| Compound | Symmetry | System | Functional | Net magnetic moment [μB/atom] |
|---|---|---|---|---|
| RbKMoCl4Br2 | C2 | under uniaxial strain of +2.4% in the [001] direction, other dimensions fixed | HISS | 0.22 |